DFT results

r2SCAN+rVV10 gives Bi2I3Cl3 (space group No. 15) a density of 4.96 g/cm³ and a cohesive energy of 2.52 eV/atom.
GGA-PBEsol gives SrCaTl (space group Pnma) a density of 5.31 g/cm³ and a states at Fermi level of 0.84 per eV per atom.
r2SCAN+rVV10 gives LiTeO2Br (space group P21/m) a density of 4.80 g/cm³, an energy above competing phases of -7 meV/atom and a cohesive energy of 3.64 eV/atom.
r²SCAN predicts that SrGaSiH (space group No. 186) has a density of 4.08 g/cm³, an energy above competing phases of 81 meV/atom and a cohesive energy of 3.34 eV/atom.
r²SCAN gives GdCo3B2 (space group No. 191) a density of 9.14 g/cm³ and a cohesive energy of 5.45 eV/atom.
r²SCAN gives double perovskite NaBa2ReO6 a density of 6.74 g/cm³, an energy above competing phases of -99 meV/atom and a cohesive energy of 5.52 eV/atom.
GGA-PBEsol gives LuPd2Si2 (space group No. 139) a density of 9.075 g/cm³, a mean distance to the nearest neighbour of 2.499 Å, a lattice constant a of 4.043 Å, a lattice constant c of 9.941 Å and a mean distance from the Lu site to its 16 nearest neighbours of 3.141 Å.
r2SCAN+rVV10 predicts that Cs4Ti2Si2S11 (space group No. 1) (spin-unpolarized) has a density of 3.02 g/cm³ and a cohesive energy of 4.25 eV/atom.
r²SCAN gives HfTiNbB6 (space group P-6m2) a density of 7.69 g/cm³, an energy above competing phases of 14 meV/atom, a cohesive energy of 7.05 eV/atom and a states at Fermi level of 0.22 per eV per atom.
r2SCAN+rVV10 gives Li5CuSbAs (space group No. 51) a density of 3.61 g/cm³, an energy above competing phases of 30 meV/atom and a cohesive energy of 2.89 eV/atom.
r2SCAN+rVV10 predicts that KSn3As3 (space group No. 62) has a density of 5.08 g/cm³, an energy above competing phases of -30 meV/atom and a cohesive energy of 3.25 eV/atom.
r²SCAN predicts that Cr2Se2Br (space group No. 62) has a density of 5.22 g/cm³, a cohesive energy of 3.53 eV/atom and a states at Fermi level of 0.187 per eV per atom.
GGA-PBEsol predicts that Ba3SrPd2 (space group No. 164) has a density of 4.72 g/cm³ and a states at Fermi level of 0.45 per eV per atom.
r²SCAN predicts that LuRh3Tl2 (space group No. 164) has a density of 13.96 g/cm³, a cohesive energy of 4.53 eV/atom and a states at Fermi level of 0.40 per eV per atom.
r²SCAN predicts that CaNi5As3 (space group No. 63) has a density of 7.11 g/cm³, an energy above competing phases of -22 meV/atom, a cohesive energy of 4.31 eV/atom and a states at Fermi level of 0.48 per eV per atom.
r2SCAN+U predicts that K2CoO3 (space group No. 64) has a density of 3.02 g/cm³ and an energy above competing phases of -14 meV/atom.
r²SCAN gives RbAuF2 (space group R-3m) a density of 5.13 g/cm³, an energy above competing phases of 100 meV/atom and a cohesive energy of 3.29 eV/atom.
GGA-PBE gives KBF4 (space group No. 82) a density of 2.25 g/cm³, an energy above competing phases of 30 meV/atom and a cohesive energy of 4.95 eV/atom. In the lab, KBF4 (orthorhombic, Pnma) shows a density of 2.498 g/cm³ (293 K).
r2SCAN+rVV10 predicts that CsSrI2Cl (space group No. 62) has a density of 3.87 g/cm³ and a cohesive energy of 3.55 eV/atom.
r²SCAN gives Cs3LiNi2O4 (space group No. 139) a density of 3.67 g/cm³, an energy above competing phases of 194 meV/atom and a cohesive energy of 3.63 eV/atom.
r2SCAN+D4 predicts that lautite (CuAsS) has a density of 4.97 g/cm³, an energy above competing phases of -24 meV/atom and a states at Fermi level of 0.02 per eV per atom. As measured, CuAsS (lautite, Pna21) has a density of 4.9 g/cm³.
GGA-PBEsol gives CaMgPd2H6 (space group No. 155) a density of 5.00 g/cm³ and a states at Fermi level of 0.12 per eV per atom.
r²SCAN predicts that CsNa4Cu (space group I4/mcm) has a density of 1.84 g/cm³, a cohesive energy of 1.31 eV/atom and a states at Fermi level of 0.43 per eV per atom.
r2SCAN+rVV10 predicts that ZrS2Br2 (space group No. 12) has a density of 3.97 g/cm³, an energy above competing phases of -8 meV/atom and a cohesive energy of 4.39 eV/atom.
r²SCAN gives RbCeS2 (space group No. 166) a density of 3.99 g/cm³, an energy above competing phases of -161 meV/atom and a cohesive energy of 4.79 eV/atom.
GGA-PBEsol gives CsCl-type LaIn a density of 7.131 g/cm³, a mean distance to the nearest neighbour of 3.373 Å, a lattice constant a of 3.895 Å and a mean distance from the La site to its 8 nearest neighbours of 3.373 Å. As measured, it has a = 3.985 Å (CsCl type, 298 K).
r2SCAN+D4 predicts that RhTe3 (space group No. 58) has a density of 7.81 g/cm³, an energy above competing phases of 2 meV/atom and a states at Fermi level of 0.06 per eV per atom.
r²SCAN predicts that HoAlSiO (space group No. 129) has a density of 5.70 g/cm³.
r2SCAN+U predicts that Ba2AgMoO6 (space group No. 128) has a density of 6.59 g/cm³, an energy above competing phases of 62 meV/atom and a states at Fermi level of 0.12 per eV per atom.
r²SCAN gives LiRhSi (space group No. 62) (spin-unpolarized) a density of 5.69 g/cm³, a cohesive energy of 4.56 eV/atom and a states at Fermi level of 0.35 per eV per atom.
r²SCAN gives Rb2KAlF6 (space group No. 225) a density of 3.60 g/cm³, an energy above competing phases of -19 meV/atom and a cohesive energy of 4.56 eV/atom. Experimentally, it has a density of 3.554 g/cm³ (elpasolite, single crystal, 293 K, X-ray density, single-crystal X-ray diffraction).
r²SCAN gives Ta2Nb2W3 (space group No. 139) (spin-unpolarized) a density of 15.37 g/cm³ and a states at Fermi level of 0.924 per eV per atom.